Simulation summary

BaPb$_{2}$Sc$_{4}$O$_{9}$ in R$\bar{3}$m, No. 166 | MACE-MPA-0 (machine-learned potential) | unit cell volume (hexagonal axes, Z = 3) 698.5 Å³
Ag$_{2}$NiGeS$_{4}$ in I$\bar{4}$, No. 82 | GGA-PBEsol | conventional cell volume (Z = 2) 317.0 Å³
Pb4Ti2ZrSnO12 in Fmm2 | GGA-PBEsol | volume of the conventional unit cell 1065 Å³ | number of formula units Z 4 | volume per atom 13.32 Å³
CrSCl in I4$_{1}$md, No. 109 | GGA-PBE | unit cell volume (Z = 8) 489.6 Å³ | volume per atom 20.40 Å³
CuInTeS in P1, No. 1 | HSE | unit cell volume 411.7 Å³ | number of formula units Z 4 | volume per atom 25.73 Å³
NaSrHgBi in P4/nmm, No. 129 | r2SCAN+rVV10 | cell volume V 236.8 Å³ | number of formula units Z 2
Ba$_{2}$I$_{3}$Br in P$\bar{3}$m1, No. 164 | DFT-LDA | cell volume V 215.3 Å³ | number of formula units Z 1
RbCs$_{2}$K$_{2}$F$_{5}$ in C2/m, No. 12 | r2SCAN0 | cell volume V 450.1 Å³ | number of atoms in the cell 20 | volume per atom 22.51 Å³
Ti2Ir2Co2ZnGa in P-4m2 | rVV10 | unit cell volume (8 atoms) 110.8 Å³ | volume per atom 13.86 Å³
Si7C3 in Cm | r²SCAN | unit cell volume (20 atoms) 277.5 Å³
Ga$_{6}$Te$_{5}$Se in P$\bar{1}$, No. 2 | r2SCAN+rVV10 | cell volume 707.8 Å³ | number of atoms in the cell 24
Cd$_{3}$MnTe$_{4}$ in Pmm2, No. 25 | GGA-PBEsol | unit-cell volume (Z = 1) 262.8 Å³ | volume per atom 32.85 Å³
InP | GGA-PBE | volume of the conventional unit cell 211.5 Å³ | number of formula units Z 4
Al5As4Sb in Imm2 | GFN1-xTB (tight binding) | unit cell volume (20 atoms) 446.8 Å³
Cd2SSe in R-3m | rev-vdW-DF2 | volume of the conventional unit cell (hexagonal axes) 265.3 Å³ | number of formula units Z 3
Ti$_{2}$ZnPb in P4/mmm, No. 123 | DFT-LDA | unit-cell volume 67.22 Å³ | number of formula units Z 1 | volume per atom 16.80 Å³
SnSiO4 in F-43m | PW91 | cell volume V 546.7 Å³ | number of formula units Z 4 | volume per atom 22.78 Å³
W$_{2}$IrRh in Pmm2, No. 25 | GGA-PBEsol | unit cell volume 58.33 Å³ | number of formula units Z 1
CaFe12 in I4/mmm | r²SCAN | unit-cell volume 345.3 Å³ | number of formula units Z 2
zinc-blende HgSe in F$\bar{4}$3m, No. 216 | GGA-PBE | volume of the conventional unit cell 246.4 Å³ | number of formula units Z 4 | volume per atom 30.80 Å³
SnPbAuI$_{7}$ in P1, No. 1 | MACE-MPA-0+D3(BJ) (machine-learned potential) | cell volume V 383.3 Å³ | number of atoms in the cell 10
LaSb$_{2}$O$_{4}$I in P4/mmm, No. 123 | DFT-LDA | unit-cell volume 139.2 Å³ | number of formula units Z 1
K2PbCd2Te4 in C2/m | GGA-PBEsol | volume of the conventional unit cell (Z = 2) 614.7 Å³
CoPtSi in F$\bar{4}$3m, No. 216 | MACE-MPA-0 (machine-learned potential) | conventional cell volume (Z = 4) 167.4 Å³
Ca$_{4}$Bi$_{3}$SbO$_{14}$ in C2/m, No. 12 | r²SCAN | unit cell volume 610.3 Å³ | number of formula units Z 2
Hf2ZrS5Se in Cm | PBE+D3(BJ) | cell volume 397.8 Å³ | number of formula units Z 2 | volume per atom 22.10 Å³
NaGeP in R3m, No. 160 | vdW-DF | volume of the conventional unit cell (hexagonal axes, Z = 3) 211.5 Å³
Sb$_{3}$O$_{2}$F$_{5}$ in P2/c, No. 13 | r2SCAN+rVV10 | cell volume V (Z = 4) 653.2 Å³
HfW$_{2}$ZrSi$_{4}$ in Pm, No. 6 | r²SCAN | cell volume V 250.6 Å³ | number of atoms in the cell 16
Ba$_{3}$Fe$_{2}$ZrTi$_{2}$Ge$_{2}$N$_{6}$ in P4/nmm, No. 129 | GGA-PBEsol | unit cell volume (32 atoms) 496.3 Å³
ordered In$_{0.4}$Ga$_{0.6}$Sb in I$\bar{4}$m2, No. 119 | GGA-PBEsol | conventional cell volume (20 atoms) 618.3 Å³ | volume per atom 30.92 Å³
Y$_{2}$PdInSn$_{4}$ in P4/mmm, No. 123 | GGA-PBE | unit-cell volume 196.4 Å³ | number of formula units Z 1